Ag2MgO2 (No. 92) by r²SCAN+rVV10 → total spin moment 0.00 μB per formula unit